- Zn in Ir at 900 K: r2SCAN free energy of solute segregation to grain boundaries -0.262 eV, strongest segregation energy -0.482 eV, excess volume per solute atom -0.582 Å^3
- W in Mo at 900 K: r2SCAN free energy of solute segregation to grain boundaries -0.022 eV, strongest segregation energy -0.041 eV, excess volume per solute atom 0.268 Å^3
- nickel containing dissolved vanadium at 600 kelvin: r2SCAN free energy of solute segregation to grain boundaries -0.190 eV, strongest segregation energy -0.264 eV, excess volume per solute atom 1.74 Å^3
- Ga in Ir at 400 K: r2SCAN free energy of solute segregation to grain boundaries -0.530 eV, strongest segregation energy -0.813 eV, excess volume per solute atom -0.051 Å^3